Simulation summary

nickel indium gallium oxide (NiInGaO4) (Imma) was studied in r2SCAN+U, where its formation energy equals -1.8 eV per atom.
Cs2Mn(SO4)2·6H2O (P21/c) was studied in r2SCAN+U, where its 5p-projected electron count per Cs site in the occupied bands equals 6.0, its centre of gravity of the occupied Cs 5p states with respect to the top of the valence band equals -7.02 eV, its 3d-projected electron count per Mn site in the occupied bands equals 5.2, its centre of gravity of the occupied Mn 3d states with respect to the top of the valence band equals -1.86 eV, its 1s-projected electron count per H site in the occupied bands equals 0.4 and its centre of gravity of the occupied H 1s states with respect to the top of the valence band equals -8.17 eV.
Within HSE06+D3, alpha-O (external pressure of 1.5 GPa) is found to have a cell length a of 5.694 Å, a cell length c of 4.080 Å, a ρ of 1.702 g cm⁻³, a smallest first-neighbour distance of oxygen of 1.208 Å, a maximum first-shell bond length around oxygen of 1.208 Å and a volume strain ε_V of -17.21 %. When O2 (α, C2/m) at ambient pressure is measured, the density is 1538 kg/m³.
A sheet of titanium manganese sulfide (TiMn2S6) (C2/m) (2-layer stack) was studied in rVV10, where its energy of cleavage equals 0.4 J/m2.
Cm2CCl2 (P-3m1) was studied in r2SCAN+rVV10, where its abs(m_s) on Cm (SOC) equals 6.40 Bohr magnetons, its magnitude of the C spin magnetic moment with spin-orbit coupling equals 0.25 Bohr magnetons and its total spin magnetic moment with spin-orbit coupling equals 13.66 μB per formula unit.
Zr(CO3)2 (Pa-3) was studied in r2SCAN+rVV10, where its ρ equals 2.85 g cm⁻³, its formation energy with respect to competing phases equals 23 meV per atom and its cohesion energy equals 6.44 eV per atom.
magnesium selenide (MgSe) (P42/mnm) was studied in DD-RSH-CAM with spin-orbit coupling, where its theoretical band gap equals 4.5 eV. Experimentally, MgSe (zinc blende, F-43m) has a band gap of 4.05 eV (300 K).
CaHg2Te3 (Cc) was studied in r2SCAN+rVV10, where its ρ equals 6.06 g cm⁻³, its formation energy with respect to competing phases equals 149 meV per atom and its cohesion energy equals 2.47 eV per atom.
Within r2SCAN, intermetallic VNi3Pt6 (P21/m) is found to have a DOS at the Fermi level (SOC included) of 0.90 per eV per atom and an E_coh (SOC) of 5.17 eV per atom.
indium titanium sulfide (InTiS2) (R-3m) was studied in r2SCAN, where its hyperbolic bandwidth equals 0.34 eV and its avg. Im ε_inter for λ from 800 to 2500 nm equals 21.
the Sn(101)–1L-MoSi2N4 interface was studied in r2SCAN+rVV10, where its unrelaxed work of separation W_sep equals 0.294 J/m2, its sheet-to-surface distance equals 3.42 Å, its contact work function equals 4.26 eV and its shift of the vacuum level caused by the 2D overlayer equals -0.316 eV.
Within r2SCAN, calcium lanthanum copper oxide (CaLaCu2O5) (P4/mmm) (remark: The state that began with all its spins parallel has lost its moments, and lies 54 meV per spin above this order in r2SCAN, which is far less than parallel spins do in the model. So its spins don't follow the model, and none of these values can be relied on) is found to have a mean local plus induced spin moment per Cu atom of 0.85 Bohr magnetons.
Within r2SCAN+rVV10, barium palladium gold antimonide (BaPdAuSb2) (P21/m) is found to have an average net Bader charge per Ba atom of 1.30 e, an average net Bader charge per Pd atom of -0.68 e, an average net Bader charge per Au atom of -0.62 e and an average net Bader charge per Sb atom of 0.00 e.
Within r2SCAN, La5Sb2Te (P4/mmm) is found to have a formation energy of -1.2 eV per atom.
intermetallic RbK4CuBi2 (R-3m) was studied in PBEsol, where its directionally averaged hole effective mass (harmonic mean) equals 0.692 m_e, its Voigt–Reuss–Hill shear modulus equals 4.55 GPa, its modulus of elasticity (Hill average) equals 12.40 GPa, its elastic tensor component C11 equals 29.88 GPa and its elastic tensor component C12 equals 11.28 GPa.
yttrium rhodium aluminum boride (Y2Rh5AlB2) (P4/mbm) was studied in r2SCAN, where its unscreened Drude plasma frequency ħω_p equals 3.03 eV, its lowest of the three principal unscreened plasma energies equals 2.46 eV, its lowest-energy plasmon equals 13.30 eV, its solar absorptance at zero transmittance equals 48 %, its fraction of daylight transmitted by a 10-nm-thick film equals 26 % and its hyperbolic bandwidth equals 0.00 eV.
Ti4InC2Te (P-6m2) was studied in r2SCAN, where its formation energy equals -0.8 eV per atom.
KGe2Se4 (Cm) was studied in r2SCAN+SOC, where its r2SCAN band gap with spin-orbit coupling equals 1.70 eV.
C12H9F3N2Si (P-1) was studied in r2SCAN+rVV10, where its electron effective mass m* equals 3.30 m_e.
Within r2SCAN+rVV10 with HSE06 band edges, a film of BeSiN2(010) on rhombohedral Ga2O3(10-11) is found to have a valence band offset of the film with respect to the substrate of 1.54 eV and a conduction band offset of the film with respect to the substrate of 3.40 eV.
Within r2SCAN+U, manganese chromium vanadium oxide (Mn3Cr3V2O16) (P1) is found to have an E_hull of 99 meV per atom and a ρ of 4.48 g cm⁻³.
Within HSE06, substitutional Ru on the La site (Ru_La) in amorphous La2O3 (remark: this method missed its lab check; a learned potential made the glass; often inside a band) is found to have a σ of the vertical level E − E_V over sites, q = +2 → +3 of 0.17 eV.
Ga4BiSb2Te (I-42m) was studied in r2SCAN+rVV10, where its unscreened Drude plasma frequency ħω_p equals 3.49 eV, its lowest of the three principal unscreened plasma energies equals 3.09 eV, its lowest-energy plasmon equals 1.17 eV, its transparency bandwidth above the plasmon resonance equals 0.00 eV, its solar absorptance at zero transmittance equals 59 % and its fraction of daylight transmitted by a 10-nm-thick film equals 38 %.
Within HSE06+SOC, electrons in wurtzite AlN (P63mc) is found to have a max. power factor/τ (T = 300 K) of 2.3 ×10¹⁰ W/(m K² s), a max. power factor/τ (T = 600 K) of 6.3 ×10¹⁰ W/(m K² s) and a max. power factor/τ (T = 900 K) of 19 ×10¹⁰ W/(m K² s).
Within r2SCAN, the 193Ir Mössbauer spectrum of intermetallic Nb6IrPt (Pm-3) is found to have an isomer shift at Ir nuclei with respect to a metallic Ir absorber of 1.67 mm/s and an Ir quadrupole splitting of 0.00 mm/s.
Within r2SCAN shifted to the HSE06 gap, Np(PO4)Cl (C2/m) is found to have an optical absorption edge at 1 μm⁻¹ (direct transitions only) of 3.43 eV, a theoretical absorption onset energy minus bandgap of 0.04 eV, an optical absorption edge at 10 μm⁻¹ (direct transitions only) of 4.50 eV, a direct absorption coefficient at 589 nm of 0.00 per μm and a limiting efficiency of a 0.5-micrometre-thick solar cell based on the direct absorption spectrum of 1.5 %.
Within PBEsol+DMFT, intermetallic Mn4FeCoNi2 (Pmmm) ((1,1) superlattice) is found to have a largest lasting magnetic moment of any d shell in the paramagnetic regime of 1.379 Bohr magnetons, a maximum equal-time d-shell moment of 2.421 Bohr magnetons and a mass enhancement m*/m of 2.539.
intermetallic Ti2Ag (Cmmm) was studied in v2-sregTM, where its net magnetization equals 0.5 μB per atom.
Holes in alpha-Bi2O2(SeO3) (Aem2) was studied in r2SCAN+SOC, where its max. power factor/τ (T = 300 K) equals 6.6 ×10¹⁰ W/(m K² s), its max. power factor/τ (T = 600 K) equals 8.6 ×10¹⁰ W/(m K² s) and its max. power factor/τ (T = 900 K) equals 9.1 ×10¹⁰ W/(m K² s).
rubidium iron sulfide (Rb4FeS4) (P42/nmc) was studied in r2SCAN+rVV10 shifted to the HSE06 gap, where its theoretical absorption onset energy minus bandgap equals 0.13 eV, its optical absorption edge at 10 μm⁻¹ (direct transitions only) equals 1.02 eV, its direct absorption coefficient at 589 nm equals 1.1 per μm and its limiting efficiency of a 0.5-micrometre-thick solar cell based on the direct absorption spectrum equals 18.6 %.
cubic GeTe(110)/BaTe2(101) was studied in r2SCAN+rVV10, where its work of separation (WoS) equals 0.749 J/m2, its shortest nearest-neighbor distance across the interface equals 2.71 Å and its interface dipole barrier equals 0.408 eV.
RbNpO2(CO3) (Pmn21) was studied in r2SCAN, where its E_hull equals 0.0 meV per atom, its cohesion energy equals 5.87 eV per atom, its ρ equals 4.84 g cm⁻³ and its E_form (SOC) equals -2.502 eV per atom.